| Formula | Symmetry | Method | Result |
|---|---|---|---|
| pyrochlore Lu$_{2}$Ge$_{2}$O$_{7}$ | Fd$\bar{3}$m | vdW-DF2 | unit cell volume 1034 Å³; number of atoms in the cell 88 |
| zirconium platinum sulfide (ZrPtS$_{4}$) | P2/m | rev-vdW-DF2 | unit cell volume 121.7 Å³; number of formula units Z 1 |